Simulation summary

crystal & symmetry & case & functional & remark & result & experimental value \\
\hline
TiNi4H & Cmmm & - & a learned potential, quasi-harmonic to first order, at constant pressure, without any electrons' part, on a structure that the potential relaxed and DFT didn't & - & heat capacity at constant pressure at 300 K by a learned potential 127.2 J/(mol K) & - \\
amorphous Sb28Se72 & - & - & r²SCAN+rVV10 & a learned potential made the glass & vibrational entropy at 300 K 5.41 k_B per atom; zero-point energy 22.3 meV/atom & - \\
orthorhombic LaV3O9 & C2221 & - & DFT-r2SCAN & - & isochoric heat capacity (50 K) 58 J/(mol K); isochoric heat capacity (100 K) 121 J/(mol K); isochoric heat capacity (200 K) 196 J/(mol K); isochoric heat capacity (298 K) 237 J/(mol K); isochoric heat capacity (600 K) 292 J/(mol K); isochoric heat capacity (1000 K) 312 J/(mol K) & - \\
La2Pt3 & Fdd2 & - & DFT-r2SCAN & - & energy above hull 47 meV/atom; cohesive energy 6.14 eV/atom; states at Fermi level 0.44 per eV per atom; unenhanced Sommerfeld coefficient 5.25 mJ/(mol K²); density 12.8 g/cm³; formation energy with spin-orbit coupling -1.126 eV/atom & - \\
cubic LaYRhPd & F-43m & - & DFT-r2SCAN & - & energy above hull 94 meV/atom; cohesive energy 5.17 eV/atom; states at Fermi level 0.51 per eV per atom; unenhanced Sommerfeld coefficient 4.84 mJ/(mol K²); density 8.15 g/cm³ & - \\
monoclinic Sr2GaNbO6 & C2/m & - & DFT-r2SCAN & - & isochoric heat capacity (50 K) 35 J/(mol K); isochoric heat capacity (100 K) 93 J/(mol K); isochoric heat capacity (200 K) 165 J/(mol K); isochoric heat capacity (298 K) 200 J/(mol K); isochoric heat capacity (600 K) 234 J/(mol K); isochoric heat capacity (1000 K) 244 J/(mol K) & - \\
LaSF & P4/nmm & - & DFT-r2SCAN & - & lowest optical phonon at the zone centre (negative if imaginary) 92.34 cm⁻¹; mean linear thermal expansion coefficient at 300 K 13.09 10⁻⁶/K; thermal expansion coefficient across the c axis at 300 K 12.23 10⁻⁶/K; thermal expansion coefficient along the c axis at 300 K 14.81 10⁻⁶/K; mean Grüneisen parameter at 300 K 1.963; heat capacity at constant pressure at 300 K 70.38 J/(mol K) & - \\
hexagonal Ni3N & P6322 & (11-20) facet, film thickness 4.5 Å & PBEsol+DMFT & - & electronic heat capacity coefficient γ 40.56 mJ/(mol K²) & - \\
monoclinic Cr2Mn4Ga3N3 & C2/c & - & DFT-r2SCAN & - & energy above hull 60 meV/atom; cohesive energy 4.02 eV/atom; states at Fermi level 0.29 per eV per atom; unenhanced Sommerfeld coefficient 8.0 mJ/(mol K²); density 6.62 g/cm³ & - \\
cubic Na2S & - & - & DFT-r2SCAN & - & isochoric heat capacity (50 K) 16.5 J/(mol K); isochoric heat capacity (100 K) 45.3 J/(mol K); isochoric heat capacity (200 K) 65.1 J/(mol K); isochoric heat capacity (298 K) 70.2 J/(mol K); isochoric heat capacity (600 K) 73.5 J/(mol K); isochoric heat capacity (1000 K) 74.4 J/(mol K) & heat capacity 79.45 J/(mol K) (298 K) \\
cubic MgNbCo2 & Fm-3m & - & PBEsol+DMFT & - & electronic heat capacity coefficient γ 20.408 mJ/(mol K²) & - \\
monoclinic NbO2 & Cm & - & PBEsol+DMFT & - & electronic heat capacity coefficient γ 6.603 mJ/(mol K²) & - \\